First-principles data

1. Zn7La [Immm]: r2SCAN density 7.06 g/cm³
2. CoMg2O4 [Fd-3m]: r2SCAN density 3.96 g/cm³, energy above competing phases 113 meV/atom, cohesive energy 4.88 eV/atom
3. MoCa2SrO6 [P-1]: r2SCAN density 4.12 g/cm³, energy above competing phases 53 meV/atom, cohesive energy 5.75 eV/atom
4. Si2Ge3C [P3m1]: r2SCAN density 4.381 g/cm³, mean distance to the nearest neighbour 2.196 Å, lattice constant a 3.694 Å, lattice constant c 9.174 Å, mean distance from the Si site to its first shell of neighbours 2.268 Å
5. HoMnAl [Imma]: r2SCAN density 6.94 g/cm³, energy above competing phases -16 meV/atom, states at Fermi level 0.79 per eV per atom
6. BiAsO4 [C2/c]: r2SCAN+rVV10 density 8.59 g/cm³, energy above competing phases 127 meV/atom, cohesive energy 4.21 eV/atom; vs measured: BiAsO4 (phase not stated): density 7.14 g/cm³
7. RhCoMnHf [F-43m], -0.5% axial strain in the [001] direction: r2SCAN density 11.06 g/cm³, mean distance to the nearest neighbour 2.681 Å, shortest distance from Hf to its first shell of neighbours 2.681 Å, longest distance from Hf to its first shell of neighbours 2.681 Å, mean transverse strain 0.197 %
8. Ta3Al3Bi4 [C2/m]: r2SCAN+rVV10 density 10.05 g/cm³, energy above competing phases 91 meV/atom, cohesive energy 4.75 eV/atom, states at Fermi level 0.37 per eV per atom
9. amorphous 48.1La2O3·51.9SiO2: r2SCAN+rVV10 (remark: a learned potential made the glass) density 5.146 g/cm³, Young's modulus 78.467 GPa, mean coordination of the cations 5.977, mean bond length 2.294 Å, formation energy -3.525 eV/atom
10. MoTeSe [R3m]: vdW-DF-cx density 7.54 g/cm³, energy above competing phases 23 meV/atom
11. Mo17Ti3FeNiS39 [P1]: r2SCAN density 4.65 g/cm³, energy above competing phases 81 meV/atom, cohesive energy 4.79 eV/atom, states at Fermi level 0.16 per eV per atom
12. IrFe [R-3m]: r2SCAN density 15.49 g/cm³, energy above competing phases 83 meV/atom, cohesive energy 6.00 eV/atom, states at Fermi level 0.73 per eV per atom
13. amorphous 24.8Nb2O5·17Ta2O5·22.7TiO2·35.5TeO2: r2SCAN+rVV10 (remark: a learned potential made the glass) density 5.39 g/cm³
14. Pt4Mg5Ge [P4/mmm]: r2SCAN (remark: elastically unstable) density 10.1 g/cm³
15. ordered In0.25Al0.75Sb [P-43m]: r2SCAN+rVV10 density 4.66 g/cm³, energy above competing phases 6 meV/atom, cohesive energy 3.36 eV/atom
16. IrSrGe3 [I4mm]: r2SCAN density 8.16 g/cm³, energy above competing phases -44 meV/atom, cohesive energy 4.69 eV/atom, states at Fermi level 0.32 per eV per atom